First-principles data

## Fe$_2$PBr (R$\bar{3}$m)
PBEsol results
cell volume V (hexagonal axes): 175.0 Å³
number of formula units Z: 3

## Ti$_{10}$CuSn$_6$ (P$\bar{3}$1m)
r²SCAN results
cell volume V: 315.5 Å³
number of formula units Z: 1

## HfTi3Si8 (Amm2)
PBE results
cell volume V (24 atoms): 357.3 Å³
volume per atom: 14.89 Å³

## Ni$_3$RuSi$_8$ (Pm$\bar{3}$m)
PBE results
cell volume V (12 atoms): 165.8 Å³